First-principles data

With r²SCAN, we obtain for Co15Pt5Cu3Ga (P-3m1) (remark: the magnetic order is undecided) a largest atomic moment of 2.06 μB, a magnetisation of 1.21 T, a size of the spin polarisation at Fermi level of 49 % and a lead of parallel spins over the best other order of 0.0 meV per magnetic atom.
Calculations on TmO$_{2}$H$_{2}$Cl (Pnma) with r2SCAN+rVV10 yield a mean on site force constant (Tm) of 235 N/m, a mean on site force constant (O) of 392 N/m, a mean on site force constant (H) of 273 N/m and a mean on site force constant (Cl) of 70 N/m.
With r2SCAN+rVV10, we obtain for SrHI$_{2}$ (C2/m) an energy above hull of 16 meV/atom, a cohesive energy of 3.24 eV/atom, a density of 4.07 g/cm³ and a formation energy with spin-orbit coupling of -1.429 eV/atom.
With r2SCAN+rVV10 with HSE06 band edges, we obtain for TaO$_{2}$(100)/Ba$_{2}$ZnO$_{3}$(010) (remark: this method failed a lab check: a barrier's change between two metals on one substrate) an electron barrier of 3.65 eV and a hole barrier of 0.82 eV.
With r2SCAN with spin–orbit coupling, we obtain for Mn$_{3}$VHf$_{2}$ (R$\bar{3}$m) an orbital moments (spins along a, V) of -0.029 μB.
Calculations on hole carriers in ordered CdTe$_{0.25}$S$_{0.75}$ (R3m) with r2SCAN with spin–orbit coupling (remark: The undoped crystal's own electrons and holes change the coefficient by 10 μV/K or more up to 10¹⁹ per cm³ at 300 K, up to 10¹⁹ at 600 K and up to 10²⁰ at 900 K, and the second set's often at heavier doping and lower temperature too. Those values, of which some even have their sign reversed, hang on the gap, and on giving electrons and holes the same relaxation time. r2SCAN usually makes a gap too narrow. HSE06 gives these bands a gap of 0.37 eV) yield a Seebeck coefficient at 900 K (doping 1e+18 per cm³) of -51 μV/K, a Seebeck coefficient at 900 K (doping 1e+19 per cm³) of -9 μV/K and a Seebeck coefficient at 900 K (doping 1e+20 per cm³) of 109 μV/K.
Calculations on interstitial O in Ba3Nb2O2(PO4)4 (P-1) with r2SCAN with HSE06 band edges (remark: further charges may be stable) yield a unpaired electrons (charge +3) of 1, a unpaired electrons (charge +1) of 1, a unpaired electrons (charge 0) of 0.00 and a unpaired electrons (charge -2) of 0.00.
Calculations on Se$_{3}$S$_{2}$ (Cc) with r2SCAN with spin–orbit coupling yield a valence spin splitting of 5 meV, a valence spin splitting coefficient α of 0.16 eV Å and a conduction spin splitting of 21 meV.
Calculations on V$_{3}$NbO$_{10}$ (100) (P2$_{1}$) with r²SCAN yield a surface energy of 0.59 J/m2.
Calculations on Ni7Rh2Cu2 (P-1) with r²SCAN yield a net magnetic moment of 0.62 μB/atom.
With r²SCAN, we obtain for NiAs-type cobalt(II) selenide (P6$_{3}$/mmc) a density of 7.32 g/cm³. As measured, it has a density of 7.65 g/cm³ (288 to 298 K).
With HSE, we obtain for the (11-20) surface of NiTeS2 (R-3m) (6.8 Å film) (remark: doubtful: it includes the strain energy of another functional's geometry) a surface energy of 0.30 J/m2.
With r²SCAN, we obtain for Rb3InP2 (Ibam) a mean electron effective mass of 0.18 m_e.
Calculations on MgAg2Zn6 (Immm) with r²SCAN yield a states at the Fermi level per eV per atom of its element (Ag 4d) of 0.039 and a states at the Fermi level per eV per atom of its element (Zn 3d) of 0.005.
Calculations on Cs$_{3}$Ge$_{2}$Br$_{5}$Cl$_{2}$ (I4/mmm) with r2SCAN+rVV10 yield a hole mass (in the ab plane) of 0.093 m_e.
With r²SCAN, we obtain for SnZn$_{2}$Hf (P4/mmm) a resistivity rise at 300 K of 0.35 % per K, a resistivity at 77 K of 2.1 μΩ cm, a resistivity of 8nm wire along best of three axes at 300 K of 31 μΩ cm, a current weighted mean free path at 300 K of 13 nm, a Drude lifetime at 300 K of 12 fs and an electronic thermal conductivity by Wiedemann Franz at 300 K of 63 W/(m K).
Calculations on indium vanadate (Cmcm) with r²SCAN yield a vibrational free energy (50 K) of 73 meV/atom, a vibrational free energy (100 K) of 72 meV/atom, a vibrational free energy (200 K) of 63 meV/atom, a vibrational free energy (298 K) of 46 meV/atom, a vibrational free energy (600 K) of -38 meV/atom and a vibrational free energy (1000 K) of -205 meV/atom.
With r2SCAN+rVV10, we obtain for Zn$_{2}$Pt$_{3}$Te (I4/mmm) a shear modulus of 52 GPa and a Young's modulus of 131 GPa.
With r²SCAN, we obtain for VTi$_{3}$C$_{2}$As$_{2}$ (P3m1) an electrons per atom (filled shells, Ti 3d) of 2.9, a band centre from the Fermi level (filled shells, Ti 3d) of -2.65 eV, an electrons per atom (filled shells, V 3d) of 3.9, a band centre from the Fermi level (filled shells, V 3d) of -2.49 eV, an electrons per atom (filled shells, C 2p) of 3.4 and a band centre from the Fermi level (filled shells, C 2p) of -3.57 eV.
Calculations on BiSr$_{2}$BaNa$_{3}$Sb$_{2}$ (Amm2) with r2SCAN+rVV10 yield a field gradient Vzz (Ba) of 9.63 ×10²¹ V/m², a field gradient's asymmetry (Ba) of 0.13, a quadrupole coupling size (Ba) of 55.0 MHz, a highest NQR line (Ba) of 27.6 MHz, a field gradient Vzz (Sr) of 5.00 ×10²¹ V/m² and a field gradient's asymmetry (Sr) of 0.05.
Calculations on PtAu4Zn5 (P4/mmm) with r²SCAN yield a plasma frequency of 8.12 eV, a rms Fermi velocity of 11.9 ×10⁵ m/s, a resistivity times mean free path of 9.28 ×10⁻¹⁶ Ω m², a lowest plasma frequency of 7.87 eV, a highest plasma frequency of 8.24 eV and a resistivity times mean free path along best axis of 8.62 ×10⁻¹⁶ Ω m².
Calculations on La4MgIn3 (R-3m) with PET-OMat-S (machine-learned potential) yield a volume of 31.1 Å³/atom.
With r2SCAN+rVV10, we obtain for H$_{\mathrm{O}}$ (next to 2 Zr) in PZT 50/50 (Cm) (1 in 18) a net spin moment of the cell of 0.992 μB and a largest spin moment on one atom of 0.314 μB.
Calculations on Zn$_{11}$PtY (C2/m) with r²SCAN yield an interband ε2 (3 eV) of 17 and an interband ε2 (5 eV) of 6.1.
With r2SCAN+rVV10, we obtain for Sr2GeTeSe5 (Cmc21) a nearest neighbours (Ge–Se) of 2.40 Å, a nearest neighbours (Te–Se) of 2.58 Å and a nearest neighbours (Sr–Se) of 3.18 Å.
Calculations on a film with its surfaces parallel to the (010) planes of strontium metatantalate (about 8 Å thick (on the ordered crystal's own axes)) with sX-LDA yield an electron affinity of 2.85 eV.
With r²SCAN, we obtain for Hf3As2 (Pnma) a formation energy of -1.02 eV/atom.
With r2SCAN+rVV10 with HSE06 band edges, we obtain for In$_{\mathrm{Sn}}$ in tin telluride (Pnma) (in the growth that favours it most) a formation energy with Fermi level in mid gap of 0.39 eV.
Calculations on P$_{\mathrm{As}}$ in Sr$_{3}$Ba$_{2}$As$_{4}$ (P2$_{1}$/c) (site 4e at 0.4 0.53 0.68, in the growth that favours it most) with r2SCAN+rVV10 with HSE06 band edges (remark: further charges may be stable) yield a formation energy with Fermi level in mid gap of 0.05 eV.
With r²SCAN, we obtain for Ba2PdO3 (Immm) an electron mass (along b) of 0.17 m_e, an electron mass (along c) of 2.0 m_e and an electron mass (along a) of 6.5 m_e.
With HSE, we obtain for AsTe$_{2}$ (10$\bar{1}$1) (P$\bar{3}$m1) (15.0 Å film) (remark: doubtful) a density of states within about 0.2 eV of the Fermi level of 0.371 states/eV per atom.
With r²SCAN, we obtain for CaZnCl4 (I41/a) an energy above hull of 14 meV/atom, a cohesive energy of 3.50 eV/atom and a density of 2.93 g/cm³.